Calculated properties

compound & symmetry & functional & result & observed \\
\hline
BiGaO3 & R3c & DFT (r2SCAN) & calculated density 8.93 g cm⁻³; energy relative to the most stable decomposition products 48 meV atom⁻¹; E_coh 4.35 eV/atom & - \\
TlAlTe2 & C2/m & r2SCAN+rVV10 & calculated density 6.15 g cm⁻³; energy relative to the most stable decomposition products 67 meV atom⁻¹; E_coh 3.26 eV/atom & - \\
TiCd & P4/nmm & DFT (PBE) & calculated density 6.94 g cm⁻³; energy relative to the most stable decomposition products -6 meV atom⁻¹; E_coh 3.08 eV/atom; DOS at the Fermi level 0.65 per eV per atom & - \\
palladium sulfide & P42/mmc & DFT (PBEsol) & calculated density 6.256 g cm⁻³; mean nearest-neighbor separation 2.310 Å; a 3.475 Å; cell parameter along the c axis 6.089 Å; mean Pd-site bond distance (CN = 4) 2.310 Å & PdS (B34, P42/m): density 6.6 g/cm³ \\
KSrAs & P-62m & DFT (r2SCAN) & calculated density 3.46 g cm⁻³; E_coh 2.68 eV/atom & - \\
Tl4AgInTe4 & I222 & r2SCAN+rVV10 & calculated density 7.44 g cm⁻³; energy relative to the most stable decomposition products 64 meV atom⁻¹; E_coh 2.83 eV/atom & - \\
LiBa2PuO6 & Fm-3m & DFT (r2SCAN) & calculated density 7.11 g cm⁻³; energy relative to the most stable decomposition products -65 meV atom⁻¹; E_coh 5.42 eV/atom & - \\
CuMnVO4 & Cmcm & DFT (PBE) & calculated density 4.76 g cm⁻³; energy relative to the most stable decomposition products 87 meV atom⁻¹; E_coh 5.29 eV/atom & - \\